Computed values

With r2SCAN+rVV10, we obtain for thorium oxycarbonate (P-62c, No. 190) a magnetic moment of 0.00 μB/formula unit.
Calculations on Fe3Co6NiPd5 (Cm) with DFT-PBEsol (remark: another spin order may be lower) yield a net moment per formula unit of 20.82 μB.
Calculations on CoO3V (Cmcm, No. 63) with PBEsol+SOC yield a total magnetic moment of 3.29 μB/formula unit.
Calculations on Cl6In2NaTi (R-3, No. 148) with DFT-PBEsol (remark: another spin order may be lower) yield a net magnetic moment of 1.0 μB/formula unit.
With r2SCAN+rVV10, we obtain for NiY2Zn (P21/m, No. 11) a magnetic moment of 0.00 μB per formula unit.
Calculations on strontium zincate (I-42d, No. 122) with hybrid DFT (HSE06) yield a total spin moment of 0.00 μB per formula unit.
Calculations on L12 Ni3Pt (Pm-3m) with DFT (r2SCAN) yield a magnetic moment of 2.84 μB per formula unit.
With MS-B86bl, we obtain for B2FeMn (Amm2, No. 38) a magnetic moment per formula unit of 3.89 μB.
With DFT (r2SCAN), we obtain for MnSc2Si2Ti (P-4m2, No. 115) a total spin moment of 1.35 μB/formula unit.
Calculations on Al3Mo (Immm, No. 71) with DFT (r2SCAN) yield a total magnetic moment of 0.00 μB/formula unit.
Calculations on Al2Co3Hf3InIr3 (Imm2, No. 44) with hybrid DFT (HSE06) (remark: another spin order may be lower) yield a total spin moment of 3.0 μB per formula unit.
With DFT (r2SCAN), we obtain for CoFe3O16P4 (Pm, No. 6) a total magnetization per formula unit of 1.01 Bohr magnetons.
With DFT (r2SCAN), we obtain for GeZr2 (Pnma, No. 62) a net moment of 0.69 μB/formula unit.
With DFT-PBE, we obtain for BaFe4P12 (Im-3, No. 204) a total spin moment of 0.00 μB per formula unit.
Calculations on Ca2N2Ni (I4/mmm, No. 139) with r2SCAN+rVV10 yield a total magnetization per formula unit of 0.00 Bohr magnetons.
With rev-vdW-DF2, we obtain for arsenic(III) selenide (R-3m, No. 166) a total magnetic moment of 0.00 μB per formula unit.
Calculations on NbNi2Si (P63/mmc, No. 194) with DFT (r2SCAN) yield a total magnetic moment of 1.26 μB per formula unit.
Calculations on Mg3Be10N8 (P-3m1) with DFT (r2SCAN) yield a net magnetic moment of 0.00 μB/formula unit.
Calculations on CrF4Mn (Cmmm, No. 65) with RPBE (remark: another spin order may be lower) yield a total magnetic moment of 1.00 μB/formula unit.
With DFT (r2SCAN), we obtain for Li4O24Ti11 (P1, No. 1) a total spin moment of 0.00 μB per formula unit.
With DFT (r2SCAN), we obtain for EuMg5As4 (P-3m1) a magnetic moment of 7.0 μB per formula unit.
Calculations on MnGaGe (P4/nmm) with r2SCAN+rVV10 yield a total magnetic moment per formula unit of 0.00 μB.
Calculations on Al4FeMn (P4/mmm, No. 123) with WC (remark: other calculations of this phase find no net moment) yield a net magnetic moment of 0.96 μB per formula unit.
Calculations on Co2FePd2 (Cm, No. 8) with DFT-PBEsol (remark: another spin order may be lower) yield a total magnetization per formula unit of 6.91 Bohr magnetons.